First-principles data

IrBa<sub>2</sub>NSe (P4/mmm, #123) was studied in r2SCAN+rVV10, where its states at Fermi level with spin-orbit coupling equals 0.16 per eV per atom.
Within r²SCAN, Sn<sub>3</sub>FeTi<sub>5</sub> (Pbcm, #57) is found to have a states at Fermi level with spin-orbit coupling of 0.64 per eV per atom.
Within r²SCAN, SnGa<sub>3</sub>Pt<sub>4</sub>Sr<sub>2</sub> (P-4m2, #115) is found to have a states at Fermi level with spin-orbit coupling of 0.49 per eV per atom.
Ba2RhCuSb2 (P-6m2) was studied in r2SCAN+rVV10, where its states at Fermi level with spin-orbit coupling equals 0.74 per eV per atom.
Within r²SCAN, Au<sub>4</sub>CuSc<sub>5</sub> (P4/mmm, #123) is found to have a states at Fermi level with spin-orbit coupling of 0.62 per eV per atom.
Within r²SCAN, Pt<sub>3</sub>BaAs (Cmcm, #63) is found to have a states at Fermi level with spin-orbit coupling of 0.47 per eV per atom.
Al<sub>3</sub>Ni<sub>3</sub>Zr<sub>2</sub>Hf (Amm2, #38) was studied in r²SCAN, where its states at Fermi level with spin-orbit coupling equals 0.37 per eV per atom and its cohesive energy with spin-orbit coupling equals 5.31 eV/atom.
Within r²SCAN, Sn<sub>2</sub>Mg<sub>2</sub>SrBa (P-3m1, #164) is found to have a states at Fermi level with spin-orbit coupling of 0.10 per eV per atom.
Within r²SCAN, Pt<sub>4</sub>Y<sub>3</sub>Ge<sub>13</sub> (R3c, #161) is found to have a states at Fermi level with spin-orbit coupling of 0.27 per eV per atom.
Within r²SCAN, AlCu<sub>2</sub>Pt<sub>5</sub> (Pbam, #55) is found to have a states at Fermi level with spin-orbit coupling of 0.56 per eV per atom and a cohesive energy with spin-orbit coupling of 5.05 eV/atom.
Within r²SCAN, Y2Pt3InGa4 (P-4m2) is found to have a states at Fermi level with spin-orbit coupling of 0.46 per eV per atom.
Within r²SCAN, Zn<sub>3</sub>Pt<sub>4</sub>Fe (Pmma, #51) is found to have a states at Fermi level with spin-orbit coupling of 0.32 per eV per atom and a cohesive energy with spin-orbit coupling of 4.20 eV/atom.
Within r²SCAN, Hf3Ir5B2 (P4/mbm) is found to have a states at Fermi level with spin-orbit coupling of 0.25 per eV per atom and a cohesive energy with spin-orbit coupling of 7.12 eV/atom.
CrB-type IrTh was studied in r²SCAN, where its states at Fermi level with spin-orbit coupling equals 0.57 per eV per atom.
Within r²SCAN, Rb2Hg3ZnF12 (R-3m) is found to have a states at Fermi level with spin-orbit coupling of 0.27 per eV per atom.
Within r²SCAN, SnAg<sub>2</sub>LaGe (I4mm, #107) is found to have a states at Fermi level with spin-orbit coupling of 0.24 per eV per atom.
CoMnTaTi (P4mm, #99) was studied in r²SCAN, where its states at Fermi level with spin-orbit coupling equals 0.59 per eV per atom and its cohesive energy with spin-orbit coupling equals 5.24 eV/atom.
Ir<sub>3</sub>Cr<sub>2</sub>V (Cmmm, #65) was studied in r²SCAN, where its states at Fermi level with spin-orbit coupling equals 0.64 per eV per atom and its cohesive energy with spin-orbit coupling equals 5.50 eV/atom.
Within r2SCAN+rVV10, HfCrTe<sub>4</sub> (P2/m, #10) is found to have a states at Fermi level with spin-orbit coupling of 0.33 per eV per atom.
Heusler SnTiCo<sub>2</sub> was studied in r²SCAN, where its states at Fermi level with spin-orbit coupling equals 0.21 per eV per atom.
RuPb<sub>2</sub>CaO<sub>6</sub> (R-3, #148) was studied in r²SCAN, where its states at Fermi level with spin-orbit coupling equals 0.20 per eV per atom.
InAu<sub>8</sub>Mn<sub>2</sub> (C2/m, #12) was studied in r²SCAN, where its states at Fermi level with spin-orbit coupling equals 0.29 per eV per atom.
Within r2SCAN+rVV10, Sn2Ge4Te7 (R-3m) is found to have a states at Fermi level with spin-orbit coupling of 0.37 per eV per atom.
BiSnPt<sub>2</sub> (Pmmn, #59) was studied in r²SCAN, where its states at Fermi level with spin-orbit coupling equals 0.41 per eV per atom.
Hf<sub>3</sub>C<sub>2</sub>N (Immm, #71) was studied in r²SCAN, where its states at Fermi level with spin-orbit coupling equals 0.18 per eV per atom and its cohesive energy with spin-orbit coupling equals 7.77 eV/atom.
Ta<sub>2</sub>Co<sub>3</sub>S<sub>8</sub> (Pbam, #55) was studied in r²SCAN, where its states at Fermi level with spin-orbit coupling equals 0.21 per eV per atom and its cohesive energy with spin-orbit coupling equals 4.80 eV/atom.
Within r²SCAN, Fe3ZnSb12 (R-3) is found to have a states at Fermi level with spin-orbit coupling of 0.37 per eV per atom.
Rh4PdPt4 (I4/mmm) was studied in r²SCAN, where its states at Fermi level with spin-orbit coupling equals 1.37 per eV per atom.
ZnNi<sub>2</sub>Hf (P6<sub>3</sub>/mmc, #194) was studied in r²SCAN, where its states at Fermi level with spin-orbit coupling equals 0.55 per eV per atom and its cohesive energy with spin-orbit coupling equals 4.60 eV/atom.
SnCa<sub>2</sub>Ge (Amm2, #38) was studied in r²SCAN, where its states at Fermi level with spin-orbit coupling equals 0.38 per eV per atom.
AuPd<sub>2</sub>Y<sub>8</sub> (C2/m, #12) was studied in r²SCAN, where its states at Fermi level with spin-orbit coupling equals 0.97 per eV per atom.
Co<sub>4</sub>Ta<sub>3</sub>B<sub>7</sub> (Cmcm, #63) was studied in r²SCAN, where its states at Fermi level with spin-orbit coupling equals 0.36 per eV per atom and its cohesive energy with spin-orbit coupling equals 6.60 eV/atom.